Simulation summary

Sc3CoGa2(102) surface (P4/mmm) by r2SCAN => surface energy per unit area 1.65 J/m2
Ti2CuAl3(12-32) surface (R-3m) by r2SCAN => surface energy per unit area 1.95 J/m2